BaSbO3 (space group R-3, #148)
functional: r2SCAN+rVV10
minimum optical phonon frequency at q = 0: 17 1/cm
maximum zone-center phonon frequency with LO-TO splitting: 613 1/cm
mean polar phonon frequency: 139 1/cm

Ca-Mg-Rh compound CaMg2Rh (space group Cmcm, #63)
functional: r²SCAN
formation energy per atom: -0.37 eV/atom

(001)-oriented InOCl surface (space group Pmmn, #59)
functional: band alignment in G0W0 (on r2SCAN's bands)
surface IP (G0W0): 9.22 eV
surface one-shot GW electron affinity at the most stable facet: 4.66 eV

H-phase Ti2AlN, +0.5% equibiaxial strain in (0001)
functional: CHGNet 0.3.0 (machine-learned potential)
average volume per atom: 13.3 Å3/atom